Calculated properties

- Ta3BC2 [I4/mmm]: r²SCAN small-sphere absorption in water over the 400–700 nm range 14 μm²/μm³, small-sphere absorption in water over the 700–1350 nm range 10 μm²/μm³
- GaZnSr [Imm2]: r²SCAN small-sphere absorption in water over the 400–700 nm range 17 μm²/μm³, small-sphere absorption in water over the 700–1350 nm range 5.1 μm²/μm³
- Ba2Au3GaGe4 [P-4m2]: r²SCAN small-sphere absorption in water over the 400–700 nm range 18 μm²/μm³, small-sphere absorption in water over the 700–1350 nm range 6.1 μm²/μm³
- Sn₃PtNb₁₂ [Pmmm]: r²SCAN small-sphere absorption in water over the 400–700 nm range 12 μm²/μm³, small-sphere absorption in water over the 700–1350 nm range 3.5 μm²/μm³
- Y₃LaSb₄ [Cmmm]: r²SCAN+rVV10 small-sphere absorption in water over the 400–700 nm range 12 μm²/μm³, small-sphere absorption in water over the 700–1350 nm range 4.7 μm²/μm³
- LaNi8P2 [C2/m]: r²SCAN small-sphere absorption in water over the 400–700 nm range 19 μm²/μm³, small-sphere absorption in water over the 700–1350 nm range 4.6 μm²/μm³
- Ir₁₂CaB₆ [R3̄m]: r²SCAN small-sphere absorption in water over the 400–700 nm range 11 μm²/μm³, small-sphere absorption in water over the 700–1350 nm range 4.2 μm²/μm³
- MgZr2N [R3m]: r²SCAN small-sphere absorption in water over the 400–700 nm range 19 μm²/μm³, small-sphere absorption in water over the 700–1350 nm range 5.9 μm²/μm³
- PbAg₂K₃Cl₉ [P3̄m1]: r²SCAN+rVV10 small-sphere absorption in water over the 400–700 nm range 11 μm²/μm³, small-sphere absorption in water over the 700–1350 nm range 26 μm²/μm³
- PtMg₃Sc₄ [P4/mmm]: r²SCAN small-sphere absorption in water over the 400–700 nm range 25 μm²/μm³, small-sphere absorption in water over the 700–1350 nm range 7.2 μm²/μm³
- Ca3Zn2Sn3 [Cmcm]: r²SCAN small-sphere absorption in water over the 400–700 nm range 11 μm²/μm³, small-sphere absorption in water over the 700–1350 nm range 3.4 μm²/μm³
- Ti₂N₂F [I4/mmm]: r²SCAN small-sphere absorption in water over the 400–700 nm range 11 μm²/μm³, small-sphere absorption in water over the 700–1350 nm range 17 μm²/μm³
- PdNi₅S₈ [F4̄3m]: r²SCAN small-sphere absorption in water over the 400–700 nm range 21 μm²/μm³, small-sphere absorption in water over the 700–1350 nm range 4.8 μm²/μm³
- Zr₆CON₂ [R3]: r²SCAN small-sphere absorption in water over the 400–700 nm range 16 μm²/μm³, small-sphere absorption in water over the 700–1350 nm range 6.8 μm²/μm³
- Ba₄Sb₂F [I4/mmm]: r²SCAN+rVV10 small-sphere absorption in water over the 400–700 nm range 11 μm²/μm³, small-sphere absorption in water over the 700–1350 nm range 7.0 μm²/μm³
- BiPd₆Hf [P4/mmm]: r²SCAN small-sphere absorption in water over the 400–700 nm range 11 μm²/μm³, small-sphere absorption in water over the 700–1350 nm range 3.9 μm²/μm³
- Au₅CaBaSi₂ [P4/mmm]: r²SCAN small-sphere absorption in water over the 400–700 nm range 20 μm²/μm³, small-sphere absorption in water over the 700–1350 nm range 6.4 μm²/μm³
- Mg2Pt3Sb [R-3m]: r²SCAN small-sphere absorption in water over the 400–700 nm range 19 μm²/μm³, small-sphere absorption in water over the 700–1350 nm range 4.0 μm²/μm³
- Al₄Ag₄La₃ [Immm]: r²SCAN small-sphere absorption in water over the 400–700 nm range 28 μm²/μm³, small-sphere absorption in water over the 700–1350 nm range 7.4 μm²/μm³
- Al₃Ni₂V [P4/mmm]: r²SCAN small-sphere absorption in water over the 400–700 nm range 16 μm²/μm³, small-sphere absorption in water over the 700–1350 nm range 4.2 μm²/μm³
- Nd₃B₂N₄ [Immm]: r²SCAN small-sphere absorption in water over the 400–700 nm range 9.6 μm²/μm³, small-sphere absorption in water over the 700–1350 nm range 12 μm²/μm³
- Sc2Pd2Au [C2/c]: r²SCAN small-sphere absorption in water over the 400–700 nm range 17 μm²/μm³, small-sphere absorption in water over the 700–1350 nm range 6.4 μm²/μm³
- Y₄GeAsS₂ [P2/m]: r²SCAN small-sphere absorption in water over the 400–700 nm range 14 μm²/μm³, small-sphere absorption in water over the 700–1350 nm range 12 μm²/μm³
- AuZr₃N [Cmcm]: r²SCAN small-sphere absorption in water over the 400–700 nm range 18 μm²/μm³, small-sphere absorption in water over the 700–1350 nm range 5.0 μm²/μm³